Simulation summary

DFT (LDA) gives CaMg (Cmmm, No. 65) a volume of the conventional unit cell of 114.9 Å³, a number of atoms in the cell of 4 and a volume per atom of 28.73 Å³.
PET-OMat-S+D3(BJ) (machine-learned potential) predicts that ordered Zn$_{0.75}$Hg$_{0.25}$S$_{0.75}$Se$_{0.25}$ (Pm, No. 6) has a cell volume V (8 atoms) of 173.7 Å³.